Simulation summary

With r2SCAN, we obtain for BaNiSn (C2/m, #12) a 44 component of the elastic stiffness tensor in Voigt notation of 23.2 GPa, a 55 component of the elastic stiffness tensor in Voigt notation of 15.1 GPa, a 66 component of the elastic stiffness tensor in Voigt notation of 25.5 GPa, a 15 component of the elastic stiffness tensor in Voigt notation of 12.1 GPa, a 25 component of the elastic stiffness tensor in Voigt notation of 8.1 GPa and a 35 component of the elastic stiffness tensor in Voigt notation of -2.8 GPa.